Computed values

- antiperovskite Sc3InN (Pm-3m), (100) surface: r²SCAN surface energy γ 1.5 J m⁻²